DFT results

Compound  Symmetry  Functional  Remark  Result
La2NiHfO6  R-3  CHGNet 0.3.0 (machine-learned potential)  not the ground state  cell volume (hexagonal axes, Z = 3) 394.9 Å³
orthorhombic Ca$_2$AuIn  Cmcm, orthorhombic  r²SCAN  -  cell volume 428.6 Å³; number of formula units Z 4
monoclinic TiMoReS$_6$  Cm, monoclinic  r2SCAN+rVV10  -  cell volume 325.3 Å³; number of formula units Z 2
trigonal Li$_7$N$_2$F  P$\bar{3}$m1, trigonal  r²SCAN  -  cell volume (Z = 2) 176.8 Å³
hexagonal LaBeSi  P6$_3$/mmc, hexagonal  r²SCAN  -  cell volume (Z = 2) 123.2 Å³
orthorhombic ordered BeGe$_{0.5}$Si$_{0.5}$N$_2$  Pmn2$_1$, orthorhombic  HSE  -  cell volume (16 atoms) 138.7 Å³
orthorhombic Ta$_2$WMn  Pmma, orthorhombic  r2SCAN+rVV10  -  cell volume 123.4 Å³; number of atoms in the cell 8
tetragonal Ti$_2$Ag$_2$CoCuAl$_2$  P$\bar{4}$m2, tetragonal  r²SCAN  doubtful  cell volume (Z = 1) 118.3 Å³; volume per atom 14.79 Å³
4H-germanium  -  GGA-PBE  -  cell volume 191.8 Å³; number of atoms in the cell 8
monoclinic MoRu$_2$  C2/m, monoclinic  AM05  -  cell volume (Z = 4) 167.7 Å³; volume per atom 13.97 Å³
pyrochlore scandium pyrosilicate  -  SevenNet-0 (machine-learned potential)  -  cell volume (Z = 8) 823.1 Å³
tetragonal Nb$_5$Ni$_4$P$_4$  I4/m, tetragonal  r2SCAN+rVV10  -  cell volume 343.7 Å³; number of atoms in the cell 26
Bi2NiS5  R-3m  r2SCAN+rVV10  -  cell volume (hexagonal axes) 579.4 Å³; number of formula units Z 3; volume per atom 24.14 Å³
LaTh2NbO8  I-42m  r²SCAN  -  cell volume 351.4 Å³; number of formula units Z 2
tetragonal Ca$_2$MgMn$_2$P$_2$O$_2$  I4/mmm, tetragonal  r²SCAN  -  cell volume 276.5 Å³; number of atoms in the cell 18; volume per atom 15.36 Å³
monoclinic NaTaN$_2$  P2/c, monoclinic  r²SCAN  -  cell volume (Z = 2) 95.52 Å³; volume per atom 11.94 Å³
tetragonal ordered Hf$_{0.5}$Zr$_{0.5}$Ge$_{0.5}$Si$_{0.5}$O$_4$  I$\bar{4}$, tetragonal  GGA-PBE  -  cell volume 248.7 Å³; number of atoms in the cell 24
DyMoB4  Pbam  PET-OMat-S (machine-learned potential)  -  cell volume 253.9 Å³; number of formula units Z 4
2H-WSSe  P63mc  PBE+D3(BJ)  -  cell volume 111.4 Å³; number of formula units Z 2; volume per atom 18.56 Å³
K2UO4  I4/mmm  HSE  -  cell volume (14 atoms) 248.6 Å³
stannite Cu$_2$HgSnS$_4$  -  r²SCAN  -  cell volume 341.2 Å³; number of atoms in the cell 16
rhombohedral V$_4$C$_3$N  R$\bar{3}$m, rhombohedral  r²SCAN  -  cell volume (hexagonal axes, Z = 3) 211.4 Å³
AgGaP2S6  C2  MACE-MPA-0+D3(BJ) (machine-learned potential)  -  cell volume (20 atoms) 399.5 Å³; volume per atom 19.98 Å³
WTc3C2  P-6m2  r²SCAN  -  cell volume 69.36 Å³; number of atoms in the cell 6
Ga4AsP3  P-43m  HSE  -  cell volume 167.9 Å³; number of formula units Z 1
hexagonal TaSiC$_2$  P6$_3$mc, hexagonal  GGA-PBE  -  cell volume (8 atoms) 99.46 Å³; volume per atom 12.43 Å³
trigonal NiTc$_2$O$_8$  P$\bar{3}$c1, trigonal  r2SCAN+U  -  cell volume (Z = 2) 346.5 Å³
trigonal MgZn$_5$S$_3$Te$_3$  P3m1, trigonal  r²SCAN  -  cell volume (12 atoms) 295.0 Å³
orthorhombic FeP$_3$O$_7$  C222$_1$, orthorhombic  GGA-PBEsol  not the ground state; doubtful  cell volume (Z = 4) 442.1 Å³; volume per atom 10.05 Å³
orthorhombic Zn$_2$GaMg  Pmma, orthorhombic  GGA-PBEsol  -  cell volume (8 atoms) 130.1 Å³
Ta3WMo2  Amm2  GGA-PBEsol  -  cell volume (12 atoms) 197.1 Å³; volume per atom 16.43 Å³
monoclinic La$_2$FeVO$_6$  P2$_1$/c, monoclinic  r2SCAN+U  -  cell volume (Z = 2) 243.8 Å³